DFT results

HoRb3Se6Y2 (space group C2/m) | r²SCAN+rVV10 | energy of formation -2.04 eV per atom